With r2SCAN+rVV10, we obtain for amorphous P14Te39Se47 (at.%) (remark: a learned potential made the glass) a density of 4.75 g/cm³.
Calculations on the Ta-Be compound Ta2Be (I4/mcm, no. 140) with r²SCAN yield a density of 13.95 g/cm³, an energy above competing phases of -17 meV/atom, a cohesive energy of 6.72 eV/atom and a states at Fermi level of 0.58 per eV per atom.
Calculations on the silver indium selenide AgIn5Se8 (P-42m, no. 111) with r2SCAN+rVV10 yield a density of 5.50 g/cm³, an energy above competing phases of 5 meV/atom and a cohesive energy of 3.33 eV/atom.
With r2SCAN+rVV10, we obtain for AuSn2SiAs3 (Pc, no. 7) a density of 6.95 g/cm³, an energy above competing phases of 70 meV/atom, a cohesive energy of 3.59 eV/atom and a states at Fermi level of 0.20 per eV per atom.